Simulation summary

Formula & Symmetry & System & Functional & Remark & γ [mJ/(mol K²)] \\
\hline
HfTi2N & Cmc21 & - & PBEsol+DMFT & - & 5.996 \\
Hf2TiO & Cc & - & PBEsol+DMFT & - & 3.656 \\
NbWS4 & P2/m & - & PBEsol+DMFT & - & 8.736 \\
CoIn2 & - & slab cut parallel to the (101) plane, around 8 Å in thickness & PBEsol+DMFT & - & 12.222 \\
CdRh2In & Fm-3m & - & PBEsol+DMFT & - & 4.300 \\
PdPtGe & P63mc & - & PBEsol+DMFT & - & 2.211 \\
CuCl3 & C2/m & - & PBEsol+DMFT & not the ground state & 14.664 \\
Co2TlSe2 & I4/mmm & (101) face, film thickness 10.9 Å & PBEsol+DMFT & - & 18.170 \\
Ru2VO6 & Cmmm & - & PBEsol+DMFT & - & 21.195 \\
Ti3GeO & Pm-3m & constrained to the Ti3PbO lattice & PBEsol+DMFT & - & 42.200 \\
Ta5NbS6 & P-31m & - & PBEsol+DMFT & - & 18.42 \\
Ru2ZnAl3 & Cmmm & - & PBEsol+DMFT & - & 5.688 \\